- C₁₁H₁₆N₂O₂S in P-1, No. 2: r2SCAN+rVV10 energy above the convex hull 195 meV/atom, crystal binding energy relative to isolated atoms 4.57 eV per atom, theoretical density 1.48 g/cm^3
- Ni2RhGe in Fmmm: r2SCAN cell volume per atom 12.1 Å³/atom
- HZnOF in Pnma, No. 62: HSE06 wavenumber of the lowest-lying optical phonon at the Brillouin zone centre (negative if imaginary) 67.55 1/cm
- SnNi₃Y₄ in Pmm2, No. 25: r2SCAN unscreened plasma energy of the conduction electrons 2.88 eV, unscreened plasma energy (minimum over polarisation directions) 1.64 eV, lowest plasmon energy 13.40 eV, −ε′/ε″ (633 nm) 0.20, solar absorptance of an opaque sample 42 %, fraction of daylight transmitted by a 10-nm-thick film 28 %
- AgPdS4 in P2/c: r2SCAN principal EFG component V_zz at the Ag site -6.44 ×10²¹ V/m², Ag quadrupolar asymmetry parameter η_Q 0.38
- barium hexahydroxostannate in P2₁/c, No. 14: r2SCAN maximum polar-mode LO frequency ω_LO 3784 1/cm
- BaPa4O10 in I4/mmm: r2SCAN calculated VBM–CBM gap 0.00 eV
- HfTaB4 in P6/mmm, on the lattice of HfZrB4: r2SCAN resistivity ρ at 300 K 9.8 μΩ·cm
- CaAg₂Rb₂Br₆ in C2/m, No. 12: r2SCAN+rVV10 principal EFG component V_zz at the Ca site 1.32 ×10²¹ V/m², Ca quadrupolar asymmetry parameter η_Q 0.54, magnitude of the Ca quadrupole coupling constant 1.30 MHz, highest ν_NQR(Ca) 0.271 MHz
- C₁₀H₁₀N₆ in P-1, No. 2: r2SCAN + SOC SOC-induced valence-band spin splitting 0.00 meV, linear-in-k valence-band spin-splitting parameter 0.00 eV Å, conduction band spin-splitting energy 0.00 meV, conduction-band spin-splitting coefficient α 0.00 eV Å
- Li8Cu in C2/m: PBEsol density of states N(E) averaged over approximately E_F ± 0.2 eV 0.435 states/eV per atom
- manganese ferrocyanide in P-31m, No. 162, T = 300 K: r2SCAN median lifetime of heat-carrying phonons 7.4 ps
- Bi₂CaBa₂ in Cmc2₁, No. 36: r2SCAN+rVV10 average Bader charge of Ba 1.28 e, average Bader charge of Ca 1.34 e, average Bader charge of Bi -1.95 e
- cubic Laves phase Cr₂Ta, Zr-on-Cr substitution, substitution level 1/16: r2SCAN+rVV10 density of states N(E) averaged over approximately E_F ± 0.4 eV 0.840 states/eV per atom
- Cu₂B₂TeSe₃ in C2, No. 5, (1 0 1) surface: r2SCAN surface energy 0.35 J m-2
- Ca2BN2Br in R-3m: r2SCAN shifted to the HSE06 gap refractive index for 589 nm light polarised normal to the c axis 1.87, c-axis refractive index at 589 nm 2.03
- AlCu₂BS₄ in I-4, No. 82: HSE06 lattice constant a 5.167 Å, lattice parameter c 9.806 Å, theoretical density 3.718 g/cm^3, average distance from each atom to its closest neighbor 2.074 Å, d_min(Cu–first shell) 2.292 Å, maximum distance from Cu to its first-shell neighbors 2.350 Å
- CeLaSiCl₂ in P3m1, No. 156: r2SCAN+rVV10 calculated VBM–CBM gap 0.18 eV
- GaInSe₂ in R3m, No. 160, Al-on-Ga substitution (site 1 of 2), substitution level 1/8: PET-OMat-S+D3(BJ) (machine-learned potential) substitution energy E_sub -0.23 eV
- BaCu5P3 in Cmcm: r2SCAN formation energy -0.42 eV per atom
- TiMnLi₄O₆ in C2, No. 5: r2SCAN+U bulk modulus divided by modulus of rigidity 1.45, P-wave velocity V_P 7.91 km s⁻¹, shear wave velocity 4.74 km s⁻¹, average sound speed v_avg 5.24 km s⁻¹, Θ_D 763 K, κ_ph,min 2.3 W m⁻¹ K⁻¹
- Zn₁₁CoHf in C2/m, No. 12: r2SCAN 5d-projected local density of states at the Fermi level per eV per hafnium atom 0.94, 3d-projected local density of states at the Fermi level per eV per cobalt atom 1.29, 3d-projected local density of states at the Fermi level per eV per zinc atom 0.009
- SnNb₄GeC₂ in P-6m2, No. 187: r2SCAN Nb 4d electron count per atom (filled states) 4.1, occupied Nb 4d band centre relative to E_F -3.31 eV, Sn 5s electron count per atom (filled states) 1.4, occupied Sn 5s band centre relative to E_F -8.02 eV, Sn 5p electron count per atom (filled states) 2.7, occupied Sn 5p band centre relative to E_F -3.69 eV
- amorphous SiO₂/predominantly crystalline HfO₂ with an oxide layer of 75% vanadium and 25% niobium: r2SCAN (remark: a learned potential made the glass) gate threshold voltage shift -0.271 V, thickness added by the inserted layer 3.616 Å, formation energy per cation from the crystalline oxide -0.170 eV